First-principles data

Ga$_{2}$Al$_{2}$NAs$_{3}$ [P-4m2] by DFT (r2SCAN) → median ħω of optical transitions 4.873 eV
PbHg$_{2}$S$_{3}$ [Cc], on the lattice of CdHg2S3 by DFT (r2SCAN) → median ħω of optical transitions 4.417 eV
Li7TaO6 [R3], +2.25% shear strain between [0001] and [11-20] by SCAN → median ħω of optical transitions 9.647 eV